{"formula": "CeMgI6", "sg": "P-31m", "xc": "r2SCAN+rVV10", "volume of the conventional unit cell [Å³]": 329.4, "number of atoms in the cell": 8, "volume per atom [Å³]": 41.18}
{"formula": "C40 NbSi2", "sg": "P6222", "xc": "DFT-r2SCAN", "volume of the unit cell [Å³]": 131.0, "number of formula units Z": 3}
{"formula": "ErPt2Zn3", "sg": "P6/mmm", "xc": "PET-OMat-S (machine-learned potential)", "volume of the conventional unit cell [Å³]": 103.8, "number of formula units Z": 1}
{"formula": "BaPbCr2O8", "sg": "I-4", "xc": "DFT-r2SCAN", "cell volume [Å³]": 357.6, "number of atoms in the cell": 24}
{"formula": "Hf3Ti3GeSi2", "sg": "P-62m", "xc": "PET-MAD-S 1.6 (machine-learned potential)", "cell volume (Z = 1) [Å³]": 156.2, "volume per atom [Å³]": 17.36}
{"formula": "Fe2Co2Ni", "sg": "C2/m", "xc": "MEAM (force field)", "unit-cell volume (Z = 2) [Å³]": 114.5}
{"formula": "Ru2GeSi", "sg": "P21", "xc": "DFT-PBE", "cell volume V [Å³]": 111.7, "number of formula units Z": 2}
{"formula": "Ca4MgTe5", "sg": "Immm", "xc": "DFT-PBEsol", "volume of the unit cell (20 atoms) [Å³]": 602.1}
{"formula": "GaAl5P6", "sg": "Cm", "xc": "PET-MAD-S 1.6 (machine-learned potential)", "unit cell volume [Å³]": 491.5, "number of atoms in the cell": 24}
{"formula": "Ru4NiGe5", "sg": "C2/m", "xc": "DFT-r2SCAN", "unit cell volume (Z = 2) [Å³]": 270.3}
{"formula": "Nb6GaSn", "sg": "Amm2", "xc": "DFT-r2SCAN", "conventional cell volume (16 atoms) [Å³]": 288.0, "volume per atom [Å³]": 18.00}
{"formula": "MnAu4", "sg": "I4/m", "xc": "DFT-r2SCAN", "cell volume V (10 atoms) [Å³]": 170.5}